Simulation summary

cubic Sr2NF in Fd-3m by HSE06 hybrid DFT -> isotropic shear modulus μ (Hill approximation) 37.31 GPa, VRH Young's modulus 92.75 GPa, stiffness matrix element C11 101.0 GPa, stiffness matrix element C12 39.70 GPa, stiffness matrix element C44 42.57 GPa, polycrystalline Poisson's ratio ν (Hill average) 0.243
tetragonal Ag8Ga in I4/mmm by MACE-MPA-0 (machine-learned potential) -> isotropic shear modulus μ (Hill approximation) 21.84 GPa, VRH Young's modulus 59.84 GPa, stiffness matrix element C11 116.0 GPa, stiffness matrix element C12 44.03 GPa, stiffness matrix element C13 69.46 GPa, stiffness matrix element C33 91.89 GPa
trigonal ZrVMo2N4 in P3m1 by PET-MAD-S 1.6 (machine-learned potential) -> isotropic shear modulus μ (Hill approximation) 174.5 GPa, VRH Young's modulus 434.1 GPa, stiffness matrix element C11 433.5 GPa, stiffness matrix element C12 153.1 GPa, stiffness matrix element C13 208.1 GPa, stiffness matrix element C33 576.5 GPa
tetragonal ZnHg3Se4 in I-42m by PET-MAD-S 1.6+D3(BJ) (machine-learned potential) -> isotropic shear modulus μ (Hill approximation) 15.89 GPa, VRH Young's modulus 43.32 GPa, stiffness matrix element C11 64.60 GPa, stiffness matrix element C12 46.71 GPa, stiffness matrix element C13 46.60 GPa, stiffness matrix element C33 64.25 GPa
In2SnI4 in C2/m by PET-OMat-S (machine-learned potential) -> isotropic shear modulus μ (Hill approximation) 2.57 GPa, VRH Young's modulus 7.03 GPa, polycrystalline Poisson's ratio ν (Hill average) 0.369, polycrystalline longitudinal sound velocity 1.689 km/s, aggregate shear-wave velocity VS 0.770 km/s, θD from the mean sound velocity 71.67 K
cubic MgPt6Zn in Fm-3m by PET-OMAD-S (machine-learned potential) -> isotropic shear modulus μ (Hill approximation) 77.07 GPa, VRH Young's modulus 205.5 GPa, stiffness matrix element C11 272.1 GPa, stiffness matrix element C12 171.7 GPa, stiffness matrix element C44 102.7 GPa, polycrystalline Poisson's ratio ν (Hill average) 0.333
Sc2RuGeSi in C2/m by PET-OMat-S (machine-learned potential) -> isotropic shear modulus μ (Hill approximation) 62.56 GPa, VRH Young's modulus 158.8 GPa, polycrystalline Poisson's ratio ν (Hill average) 0.269, polycrystalline longitudinal sound velocity 6.005 km/s, aggregate shear-wave velocity VS 3.377 km/s, θD from the mean sound velocity 429.6 K
ScAlBr6 in Fm-3m by DFT (PBEsol) -> isotropic shear modulus μ (Hill approximation) 22.17 GPa, VRH Young's modulus 55.83 GPa, stiffness matrix element C11 87.18 GPa, stiffness matrix element C12 14.41 GPa, stiffness matrix element C44 15.72 GPa